DFT results

compound, symmetry, system, method, Seebeck coefficient α for a doping density of 1e+18/cm³ at 600 K [μV/K], Seebeck coefficient α for a doping density of 1e+19/cm³ at 600 K [μV/K], Seebeck coefficient α for a doping density of 1e+20/cm³ at 600 K [μV/K], Seebeck coefficient α for a doping density of 1e+21/cm³ at 600 K [μV/K]
PtSnS, Pca2_1, holes, HSE06 + SOC, 661, 464, 273, 104